Simulation summary

At the r²SCAN+rVV10 level, orthorhombic InGaN2(010) [wurtzite (10-10)] on top of orthorhombic CaSc2O4(100) shows a work of separation of 0.92 J/m², a shortest distance across of 2.12 Å and an interface dipole of 1.32 eV. According to r²SCAN+rVV10, P42/mnm MoO2(100) on Pnma CaZrO3(001) (remark: this method failed a lab check: work of separation) has a work of separation of 1.24 J/m². At the r²SCAN+rVV10 level, P-31m Li2ZrF6(10-10) on Pca21 HfO2(110) shows a work of separation of 1.20 J/m², a shortest distance across of 1.86 Å and an interface dipole of -0.573 eV. At the r²SCAN+rVV10 level, cubic HfB12(110) on top of fcc Pt(111) shows a work of separation of 4.71 J/m², a shortest distance across of 2.00 Å and a contact potential of -1.20 eV. According to r²SCAN+rVV10, CuZn(110) on top of Al-terminated aluminium diboride-type AlB2(10−14) has a work of separation of 2.46 J/m², a work of adhesion (at most twice the metal's surface energy) of 2.46 J/m², a contact angle of 58 degrees and a spacing of 1.61 Å. At the r²SCAN+rVV10 level, Pm-3m NbIr3(100) on Fm-3m LiI(100) (remark: this method failed a lab check: work of separation) shows a work of separation of 0.99 J/m². According to r²SCAN+rVV10, cubic YZn(110) on top of rhombohedral InSe(0001) (remark: this method failed a lab check: work of separation) has a work of separation of 1.62 J/m². According to r²SCAN+rVV10, orthorhombic LaYO3(110) on top of 6H SiC(0001)B has a work of separation of 2.48 J/m², a shortest distance across of 1.61 Å and an interface dipole of -3.05 eV. According to r²SCAN+rVV10, L12 HfIr3(110) on top of CrB-type TaB(010) has a work of separation of 5.91 J/m², a shortest distance across of 2.38 Å and a contact potential of 0.37 eV. At the r²SCAN+rVV10 level, cubic TiRu(100) on top of rhombohedral AlF3(01-12) (remark: this method failed a lab check: work of separation) shows a work of separation of 1.26 J/m². At the r²SCAN+rVV10 level, Fm-3m Na2Se(111) on R-3m Ba3As2O8(0001) shows a work of separation of 0.604 J/m², a shortest distance across of 2.27 Å and an interface dipole of 1.91 eV. At the r²SCAN+rVV10 level, CuAu(101) on top of spinel-type MgGa2O4(001) (remark: this method failed a lab check: a work of adhesion's change between two substrates) shows a work of separation of 0.67 J/m², a work of adhesion (at most twice the metal's surface energy) of 0.67 J/m² and a contact angle of 122 degrees. According to r²SCAN+rVV10, I41/amd Sn(110) on P63/mmc Ti3AlC2(0001) has a work of separation of 3.16 J/m², a shortest distance across of 2.78 Å and a contact potential of -0.269 eV. At the r²SCAN+rVV10 level, I4/mmm Hf3Te2(001) on Fm-3m NaCl(100) (remark: this method failed a lab check: work of separation) shows a work of separation of 0.220 J/m². According to r²SCAN+rVV10, cubic ZrO2(111) on top of rhombohedral NaScO2(0001) has a work of separation of 0.38 J/m², a shortest distance across of 2.40 Å and an interface dipole of 1.03 eV. According to r²SCAN+rVV10, cubic ZnGa2O4(100) on top of tetragonal Ba3TiS5(001) has a work of separation of 1.62 J/m², a shortest distance across of 2.33 Å and an interface dipole of 0.484 eV.